When tetragonal LaTiSi (space group P4/nmm) is calculated with r²SCAN, the mean La Bader volume is 26.8 Å^3, the mean Ti Bader volume is 13.5 Å^3 and the mean Si Bader volume is 29.9 Å^3.
We ran r2SCAN+rVV10 on monoclinic Rb₃Ce₂MgS₆ (space group C2/m) and found that its mean Rb Bader volume is 27.5 Å^3, its mean Ce Bader volume is 19.3 Å^3, its mean Mg Bader volume is 6.4 Å^3 and its mean S Bader volume is 33.4 Å^3.
We ran r2SCAN+rVV10 on Cs2TlSb2Cl9 (space group P-3m1) and found that its mean Cs Bader volume is 37.4 Å^3, its mean Tl Bader volume is 36.2 Å^3, its mean Sb Bader volume is 17.9 Å^3 and its mean Cl Bader volume is 32.2 Å^3.
When monoclinic Sr₂SnAsP (space group P2₁/m) is calculated with r2SCAN+rVV10, the mean Sr Bader volume is 21.1 Å^3, the mean Sn Bader volume is 33.8 Å^3, the mean As Bader volume is 38.6 Å^3 and the mean P Bader volume is 37.1 Å^3.
When CsRb3Na8 (space group P3m1) is calculated with r²SCAN, the mean Cs Bader volume is 59.0 Å^3, the mean Rb Bader volume is 46.1 Å^3 and the mean Na Bader volume is 56.4 Å^3.
We ran r2SCAN+rVV10 on monoclinic RuCuSb₆ (space group C2/m) and found that its mean Ru Bader volume is 19.6 Å^3, its mean Cu Bader volume is 14.9 Å^3 and its mean Sb Bader volume is 27.6 Å^3.
When monoclinic Hf₂Zr₄Ga₃C₃ (space group C2/c) is calculated with r²SCAN, the mean Hf Bader volume is 13.8 Å^3, the mean Zr Bader volume is 14.0 Å^3, the mean Ga Bader volume is 24.7 Å^3 and the mean C Bader volume is 14.4 Å^3.
We ran r2SCAN+rVV10 on orthorhombic LiH₂F₃ (space group Pnma) and found that its mean Li Bader volume is 2.9 Å^3, its mean H Bader volume is 0.8 Å^3 and its mean F Bader volume is 14.4 Å^3.
When trigonal NiPdPuO₆ (space group P-31c) is calculated with r2SCAN+U, the mean Ni Bader volume is 9.0 Å^3, the mean Pd Bader volume is 10.9 Å^3, the mean Pu Bader volume is 13.7 Å^3 and the mean O Bader volume is 11.7 Å^3.
When tetragonal Sr₂Au₃Sn₄Bi (space group P-4m2) is calculated with r²SCAN, the mean Sr Bader volume is 21.6 Å^3, the mean Au Bader volume is 30.1 Å^3, the mean Sn Bader volume is 26.7 Å^3 and the mean Bi Bader volume is 31.4 Å^3.
We ran r²SCAN on hexagonal YZnAl (space group P-6m2) and found that its mean Y Bader volume is 16.6 Å^3, its mean Zn Bader volume is 25.5 Å^3 and its mean Al Bader volume is 19.5 Å^3.
When hexagonal Ta₂Mn₃Al (space group P6₃/mmc) is calculated with r²SCAN, the mean Ta Bader volume is 16.6 Å^3, the mean Mn Bader volume is 14.5 Å^3 and the mean Al Bader volume is 9.2 Å^3.